| formula | space group | theory | result |
|---|---|---|---|
| Mn2RhAu6 | C2/m | r²SCAN | elastic modulus c$_{11}$ 186 GPa; elastic modulus c$_{12}$ 132 GPa; elastic modulus c$_{13}$ 115 GPa; elastic modulus c$_{22}$ 182 GPa; elastic modulus c$_{23}$ 132 GPa; elastic modulus c$_{33}$ 190 GPa |
| Y$_{2}$NiS | Cmcm | r²SCAN | elastic modulus c$_{44}$ 47.4 GPa; elastic modulus c$_{55}$ 71.4 GPa; elastic modulus c$_{66}$ 39.3 GPa |
| CoZn$_{6}$ | Cmmm | r²SCAN | elastic modulus c$_{44}$ 63.5 GPa; elastic modulus c$_{55}$ 53.1 GPa; elastic modulus c$_{66}$ 86.1 GPa |
| triiron phosphide | I-4 | r²SCAN | elastic modulus c$_{11}$ 245 GPa; elastic modulus c$_{12}$ 175 GPa; elastic modulus c$_{13}$ 120 GPa; elastic modulus c$_{33}$ 286 GPa; elastic modulus c$_{44}$ 83.7 GPa; elastic modulus c$_{66}$ 109 GPa |